DFT results

With r²SCAN, we obtain for In$_{5}$PtMg$_{8}$ (space group I$\bar{4}$m2) a DOS at the Fermi level (SOC included) of 0.32 per eV per atom.
With r²SCAN, we obtain for Ir$_{2}$LaGeP (space group P4/nmm) a DOS at the Fermi level (SOC included) of 0.43 per eV per atom.
With r²SCAN, we obtain for ZnAu$_{6}$Mg$_{5}$ (space group Immm) a DOS at the Fermi level (SOC included) of 0.25 per eV per atom.
With r²SCAN+rVV10, we obtain for In$_{3}$Y$_{4}$Te$_{8}$ (space group C2/m) a DOS at the Fermi level (SOC included) of 0.47 per eV per atom.
With r²SCAN+rVV10, we obtain for Hg2UF6 (space group P-31m) a DOS at the Fermi level (SOC included) of 0.29 per eV per atom.
Calculations on InFrTe (space group Cmcm) with r²SCAN+rVV10 yield a DOS at the Fermi level (SOC included) of 0.04 per eV per atom.
Calculations on V$_{4}$NbHf (space group F$\bar{4}$3m) with r²SCAN yield a DOS at the Fermi level (SOC included) of 1.58 per eV per atom and a spin-orbit-corrected cohesive energy E$_{coh}$ of 5.16 eV/atom.
With r²SCAN+rVV10, we obtain for PdLaSb (space group P6$_{3}$mc) a DOS at the Fermi level (SOC included) of 0.13 per eV per atom.
Calculations on Pt$_{3}$NiCo$_{2}$ (space group Cmmm) with r²SCAN yield a DOS at the Fermi level (SOC included) of 0.78 per eV per atom and a spin-orbit-corrected cohesive energy E$_{coh}$ of 5.01 eV/atom.
Calculations on Au$_{8}$MgGe$_{2}$ (space group C2/m) with r²SCAN yield a DOS at the Fermi level (SOC included) of 0.33 per eV per atom.
With r²SCAN+U+rVV10, we obtain for Mn$_{2}$Rb$_{3}$I$_{8}$ (space group R$\bar{3}$m) a DOS at the Fermi level (SOC included) of 0.41 per eV per atom.
Calculations on CrAu8Al2 (space group C2/m) with r²SCAN yield a DOS at the Fermi level (SOC included) of 0.30 per eV per atom.
With r²SCAN, we obtain for PtCoZrSc (space group F$\bar{4}$3m) a DOS at the Fermi level (SOC included) of 0.51 per eV per atom and a spin-orbit-corrected cohesive energy E$_{coh}$ of 5.59 eV/atom.
With r²SCAN, we obtain for LiReO3 (space group R3c) a DOS at the Fermi level (SOC included) of 0.40 per eV per atom.
With r²SCAN, we obtain for NpAl2 (space group Fd-3m) a DOS at the Fermi level (SOC included) of 0.62 per eV per atom.
Calculations on Ca2Pt4Al3Si (space group P-4m2) with r²SCAN yield a DOS at the Fermi level (SOC included) of 0.47 per eV per atom and a spin-orbit-corrected cohesive energy E$_{coh}$ of 5.07 eV/atom.